Calculated properties

| Crystal | Symmetry | Method | Unit-cell volume [Å³] | Number of atoms in the cell |
|---|---|---|---|---|
| SrCuCo2F8 | Cmmm | PET-OMat-S (machine-learned potential) | 336.4 | 24 |